First-principles data

Calculations on Sc3Te2S2 (space group C2/m, #12) with r2SCAN yield a net magnetic moment of 0.00 μB per formula unit.

With r2SCAN, we obtain for Li2BeC (space group P4/nmm, #129) a total spin moment of 0.00 μB per formula unit.

Calculations on ZrTiNb4 (space group P-3m1, #164) with r2SCAN yield a total magnetic moment of 0.00 μB/formula unit.

Calculations on CaLa(O2)2F (space group Cm, #8) with r2SCAN yield a net magnetic moment of 0.00 μB per formula unit.

With r2SCAN, we obtain for Fe3CoAl (space group Cm, #8) a magnetic moment of 9.24 μB/formula unit.

With r2SCAN, we obtain for ZnVCrO4 (space group Imma, #74) a magnetic moment of 0.00 μB/formula unit.

With r2SCAN, we obtain for Ge4Si (space group P41212) a net magnetic moment per formula unit of 0.00 μB.

Calculations on PbNb2O6 (space group P-31m) with r2SCAN yield a net moment of 0.00 μB/formula unit.